Calculated properties

| compound | space group | method | result | measured |
|---|---|---|---|---|
| Ca$_{3}$ZnAl$_{4}$O$_{10}$ | Pca2$_{1}$ | r²SCAN | Raman shift Δν̃ of the most intense peak 593 1/cm; Raman peak area percent (strongest line) 12; Raman efficiency of the strongest peak 9.7 ×10⁻⁹ per cm per sr; total Raman scattering efficiency S 77 ×10⁻⁹ per cm per sr; mean optical dielectric constant 2.95 | - |
| GeSiSe$_{3}$ | C2/m | r²SCAN+rVV10 and r²SCAN | Raman shift Δν̃ of the most intense peak 185 1/cm; Raman peak area percent (strongest line) 36; Raman efficiency of the strongest peak 3400 ×10⁻⁹ per cm per sr; total Raman scattering efficiency S 9400 ×10⁻⁹ per cm per sr; mean optical dielectric constant 7.35 | - |
| Ca$_{3}$(BH$_{4}$)$_{3}$(BO$_{3}$) | Cmc2$_{1}$ | r²SCAN | Raman shift Δν̃ of the most intense peak 2374 1/cm; Raman peak area percent (strongest line) 37; Raman efficiency of the strongest peak 200 ×10⁻⁹ per cm per sr; total Raman scattering efficiency S 540 ×10⁻⁹ per cm per sr; mean optical dielectric constant 2.85 | - |
| SrAl4O7 | Pmn21 | r²SCAN | Raman shift Δν̃ of the most intense peak 414 1/cm; Raman peak area percent (strongest line) 14; Raman efficiency of the strongest peak 13 ×10⁻⁹ per cm per sr; total Raman scattering efficiency S 96 ×10⁻⁹ per cm per sr; mean optical dielectric constant 2.67 | - |
| NaP | P212121 | r²SCAN | Raman shift Δν̃ of the most intense peak 356 1/cm; Raman peak area percent (strongest line) 15; Raman efficiency of the strongest peak 560 ×10⁻⁹ per cm per sr; total Raman scattering efficiency S 3700 ×10⁻⁹ per cm per sr; mean optical dielectric constant 7.00 | - |
| HfV$_{2}$O$_{7}$ | Pa$\bar{3}$ | r²SCAN | Raman shift Δν̃ of the most intense peak 818 1/cm; Raman peak area percent (strongest line) 45; Raman efficiency of the strongest peak 690 ×10⁻⁹ per cm per sr; total Raman scattering efficiency S 1600 ×10⁻⁹ per cm per sr; mean optical dielectric constant 3.77 | - |
| Al$_{2}$SbAs | I$\bar{4}$2d | r²SCAN+rVV10 and r²SCAN | Raman shift Δν̃ of the most intense peak 318 1/cm; Raman peak area percent (strongest line) 40; Raman efficiency of the strongest peak 1000 ×10⁻⁹ per cm per sr; total Raman scattering efficiency S 2600 ×10⁻⁹ per cm per sr; mean optical dielectric constant 9.37 | - |
| cubic ZnIn$_{2}$S$_{4}$ | - | r²SCAN | Raman shift Δν̃ of the most intense peak 357 1/cm; Raman peak area percent (strongest line) 67; Raman efficiency of the strongest peak 560 ×10⁻⁹ per cm per sr; total Raman scattering efficiency S 840 ×10⁻⁹ per cm per sr; mean optical dielectric constant 6.51 | ZnIn2S4 (layered): electronic permittivity 6 (in the basal plane, 300 K, infrared) |
| BaTaVO6 | P3 | r²SCAN | Raman shift Δν̃ of the most intense peak 744 1/cm; Raman peak area percent (strongest line) 32; Raman efficiency of the strongest peak 620 ×10⁻⁹ per cm per sr; total Raman scattering efficiency S 1900 ×10⁻⁹ per cm per sr; mean optical dielectric constant 4.22 | - |
| CaTiGe$_{2}$O$_{7}$ | C2 | r²SCAN | Raman shift Δν̃ of the most intense peak 555 1/cm; Raman peak area percent (strongest line) 13; Raman efficiency of the strongest peak 73 ×10⁻⁹ per cm per sr; total Raman scattering efficiency S 550 ×10⁻⁹ per cm per sr; mean optical dielectric constant 3.89 | - |
| aluminate sodalite Sr$_{4}$Al$_{6}$O$_{12}$Se | - | r²SCAN | Raman shift Δν̃ of the most intense peak 97 1/cm; Raman peak area percent (strongest line) 38; Raman efficiency of the strongest peak 46 ×10⁻⁹ per cm per sr; total Raman scattering efficiency S 120 ×10⁻⁹ per cm per sr; mean optical dielectric constant 2.76 | - |
| La$_{2}$GeWO$_{8}$ | I$\bar{4}$ | r²SCAN | Raman shift Δν̃ of the most intense peak 932 1/cm; Raman peak area percent (strongest line) 37; Raman efficiency of the strongest peak 370 ×10⁻⁹ per cm per sr; total Raman scattering efficiency S 1000 ×10⁻⁹ per cm per sr; mean optical dielectric constant 4.14 | - |
| HoHSe | P$\bar{6}$m2 | r²SCAN | Raman shift Δν̃ of the most intense peak 166 1/cm; mean optical dielectric constant 7.87 | - |